Formula	Space group	Method	Result
Ca₂Cl₆Mg	No. 12	r2SCAN+rVV10	in-plane me* 0.93 m_0; conduction-band density-of-states effective mass 1.9 m_0; effective density of states in the conduction band at 300 K 6.7e+19 per cm³; energy of the next conduction band above the lowest one 0.17 eV; hole effective mass mp* 1.7 m_0; in-plane hole effective mass 4.1 m_0
As₂Au₂F₁₂Se₆	No. 2	r2SCAN+rVV10	in-plane me* 1.4 m_0; conduction-band density-of-states effective mass 4.2 m_0; effective density of states in the conduction band at 300 K 2.2e+20 per cm³; energy of the next conduction band above the lowest one 0.47 eV; hole effective mass mp* 6.8 m_0; in-plane hole effective mass 4.7 m_0
BaBr₆Pa	No. 12	r2SCAN+rVV10	in-plane me* 6.4 m_0; conduction-band density-of-states effective mass 5.7 m_0; effective density of states in the conduction band at 300 K 3.4e+20 per cm³; energy of the next same-spin conduction band above the lowest conduction band 0.00 eV; spin splitting between the conduction band edges 0.46 eV; hole density-of-states effective mass 21 m_0
SbNSe	P21/c	r2SCAN+rVV10	in-plane me* 0.54 m_0; conduction-band density-of-states effective mass 1.8 m_0; effective density of states in the conduction band at 300 K 5.9e+19 per cm³; energy of the next conduction band above the lowest one 0.16 eV; hole effective mass mp* 0.53 m_0; in-plane hole effective mass 0.35 m_0
BrHg₂P	No. 51	r2SCAN+rVV10	in-plane me* 0.14 m_0; conduction-band density-of-states effective mass 0.22 m_0; effective density of states in the conduction band at 300 K 2.6e+18 per cm³; energy of the next conduction band above the lowest one 0.50 eV; hole effective mass mp* 0.46 m_0; in-plane hole effective mass 0.31 m_0
C₄H₁₅NO₁₂Si₅	No. 4	r2SCAN+rVV10	in-plane me* 0.56 m_0; conduction-band density-of-states effective mass 0.56 m_0; effective density of states in the conduction band at 300 K 1.1e+19 per cm³; energy of the next conduction band above the lowest one 0.91 eV; hole effective mass mp* 32 m_0; in-plane hole effective mass 34 m_0
ulexite (NaCaB₅O₆(OH)₆·5H₂O)	-	r2SCAN+rVV10	in-plane me* 0.61 m_0; conduction-band density-of-states effective mass 0.61 m_0; effective density of states in the conduction band at 300 K 1.2e+19 per cm³; energy of the next conduction band above the lowest one 1.06 eV; hole effective mass mp* 28 m_0; hole density-of-states effective mass 13 m_0
BiCl₆Sb	No. 1	r2SCAN+rVV10	in-plane me* 0.32 m_0; conduction-band density-of-states effective mass 1.8 m_0; effective density of states in the conduction band at 300 K 6.3e+19 per cm³; energy of the next conduction band above the lowest one 0.22 eV; hole effective mass mp* 1.7 m_0; in-plane hole effective mass 1.3 m_0